Computed values

Within PET-OMAD-S (machine-learned potential), hexagonal Ag₃Au (P6₃/mmc, No. 194) is found to have a unit-cell volume (8 atoms) of 133.5 Å³ and a volume per atom of 16.69 Å³.

cubic NbO (Pm3̄m, No. 221) was studied in DFT-r2SCAN, where its conventional cell volume (Z = 3) equals 75.00 Å³.

Within DFT-HSE06, tetragonal RuY₃Zn₂ (P4/mmm, No. 123) is found to have a cell volume V of 131.3 Å³, a number of atoms in the cell of 6 and a volume per atom of 21.88 Å³.

Within DFT-PBEsol, tetragonal SeSi₂TeZr₂ (P4mm, No. 99) is found to have a volume of the conventional unit cell of 117.5 Å³, a number of formula units Z of 1 and a volume per atom of 19.58 Å³.

orthorhombic Bi₂O₅Si (Cmc2₁, No. 36) was studied in DFT-r2SCAN, where its unit cell volume (Z = 4) equals 446.9 Å³.

Within DFT-r2SCAN, Pb3SeTe2 (P-3m1) is found to have a unit cell volume of 396.0 Å³ and a number of atoms in the cell of 12.

Within DFT-r2SCAN, Mn3Pd7 (Cmmm) is found to have a volume of the conventional unit cell (Z = 2) of 296.8 Å³.

Within DFT-r2SCAN, monoclinic Br₆TiTl₂ (C2/m, No. 12) is found to have a cell volume of 562.5 Å³, a number of formula units Z of 2 and a volume per atom of 31.25 Å³.

Within DFT-r2SCAN, Ba3Sn3Bi4 (Cmmm) is found to have a unit cell volume of 718.4 Å³ and a number of formula units Z of 2.

trigonal MgSe₃TeZn₃ (P3m1, No. 156) was studied in DFT-r2SCAN, where its volume of the conventional unit cell equals 200.7 Å³ and its number of atoms in the cell equals 8.

Within DFT-r2SCAN, Cs3K(O2)2 (Pm) is found to have a volume of the unit cell (8 atoms) of 203.8 Å³.

orthorhombic O₆TiZr₂ (C222, No. 21) was studied in optB88-vdW, where its unit-cell volume equals 421.1 Å³ and its number of formula units Z equals 2.

orthorhombic CaGe₃Th (Immm, No. 71) was studied in DFT-r2SCAN, where its unit cell volume equals 477.0 Å³ and its number of formula units Z equals 4.

Within DFT (LDA), rhombohedral ordered Sn₀.₂₅Ge₀.₇₅ (R3m, No. 160) is found to have a unit-cell volume (hexagonal axes, 12 atoms) of 307.2 Å³.

Tb2C2Te (C2/c) was studied in DFT-r2SCAN, where its volume of the conventional unit cell equals 406.4 Å³ and its number of formula units Z equals 4.

rhombohedral ordered Sb₂Te₁.₅Se₁.₅ (R3m, No. 160) was studied in r²SCAN+rVV10, where its unit cell volume (hexagonal axes) equals 900.9 Å³ and its number of atoms in the cell equals 30.